crystal  symmetry  case  theory  lowest optical phonon at the zone centre (negative if imaginary) [cm⁻¹]
RbNaAuBi  Ama2  -  r²SCAN+D4  27.53
silver tetrachloroaurate (AgAuCl4)  C2/c  ε_biax = +2% in the (001) plane  HSE06+D3(BJ)  26.55
ZnPbTeO6  P312  -  PET-OMat-S (machine-learned potential)  105.1
Hf2RuPd  P4/mmm  -  PET-OMat-S (machine-learned potential)  79.67
strontium gallate (SrGa2O4)  Pnma  -  MACE-MPA-0 (machine-learned potential)  73.56
Sn2Cd2Se3Te  Pm  cell parameters taken from Zn2Cd2Se3Te  DFT-PBEsol  21.11
Y2AuZnSi2  P-6m2  -  DFT-PBEsol  71.17
RhPt3Zn4  P4/mmm  -  DFT-PBEsol  69.38